Simulation summary

| Formula | Space group | Case | Functional | Remark | Result |
|---|---|---|---|---|---|
| Al3Ga3S6TeSe2 | Cm | +1% biaxial strain in the (001) plane | HSE06 | - | longest distance from Te to its first shell of neighbours 2.525 Å; strain normal to the (001) plane -0.645 % |
| RuSbP | Pmn21 | (110) surface, 10.6 Å film | PBEsol | - | work function 4.73 eV |
| MgPd15Sb4 | P4/mmm | - | r2SCAN | - | interband ε2 (3 eV) 12; interband ε2 (5 eV) 6.4 |
| C18H16FNO2S2 | P-1 | - | r2SCAN+rVV10 shifted to the HSE06 gap | - | onset of direct absorption at 1 per μm 4.19 eV; theoretical onset above band gap 0.03 eV; onset of direct absorption at 10 per μm 4.20 eV; direct absorption at 589 nm 0.00 per μm; efficiency of an ideal solar cell 0.5 μm thick by direct absorption 0.0 % |
| C2H4N2S2 | P2_1/c | at 4 GPa | rVV10 | doubtful | electron effective mass 2.04 electron masses |
| RbPd2F5 | Imma | - | r2SCAN | - | theoretical band gap 0.88 eV |
| W2MoCl6 | Cmce | (100) surface | r2SCAN+rVV10 | - | surface ionization energy 7.04 eV |
| Ag2MnCr2S6 | C2/m | - | HSE06 | - | theoretical band gap 0.77 eV |
| SrTaF7 | P2_1/m | - | r2SCAN | - | distance to the next valence band 0.02 eV |
| BaZnGa | P-6m2 | - | HSE06 | - | lowest optical phonon at the zone centre (negative if imaginary) 75.87 cm⁻¹ |
| K3Y2ScS6 | C2/m | - | r2SCAN, of the electrons alone, at long wavelengths | - | refractive index 2.153; birefringence 0.281 |
| IrTaO4 | I4_1md | - | r2SCAN | - | shear modulus 87.5 GPa; Young's modulus 236 GPa; Poisson ratio 0.35; density 10.7 g/cm³; hydrostatic bulk modulus 265 GPa; universal anisotropy index 3.1 |